Calculated properties

Q: What does r2SCAN+rVV10 give for the (0001) surface of LaHBr2 (P63/mmc)?
A: The surface electron affinity Eea calculated with a semilocal XC functional is 3.19 eV and the surface semilocal ionization energy is 7.37 eV.